DFT results

crystal	space group	functional	remark	result
Sr2Pd3InSb4	P-4m2	r²SCAN+rVV10	-	D_calc 7.49 g/cm³
RuIrSe4 (ruthenium iridium selenide)	No. 14	r²SCAN+rVV10	-	D_calc 9.46 g/cm³; ΔE vs. competing phases 57 meV per atom; cohesive energy 4.61 eV per atom; density of states at the Fermi level 0.68 per eV per atom
TaRuSi (tantalum ruthenium silicide)	No. 46	r2SCAN	-	D_calc 11.8 g/cm³
a-Si0.67Ca0.33O1.256N0.276	-	r²SCAN+rVV10	a learned potential made the glass	material density 2.75 g/cm³
ScPaHf23Si7O64	No. 1	r2SCAN	-	D_calc 9.04 g/cm³; ΔE vs. competing phases 69 meV per atom
amorphous Si62Al38 oxynitride with 7% N	-	a learned potential	-	mass density ρ_m 2.485 g/cm³; atomic density 74.252 atoms/nm³; mean cation co-ordination number 4.093
Zr3Nb3CN5	No. 99	r2SCAN	-	D_calc 7.63 g/cm³; ΔE vs. competing phases 100 meV per atom; cohesive energy 7.09 eV per atom; density of states at the Fermi level 0.41 per eV per atom
RbGeCl3 (rubidium germanium chloride)	No. 63	HSE06	-	D_calc 3.096 g/cm³; mean NN distance 2.813 Å; cell length a 4.034 Å; lattice constant b 13.74 Å; c lattice constant 10.23 Å; minimum Rb–neighbor distance d_min 3.320 Å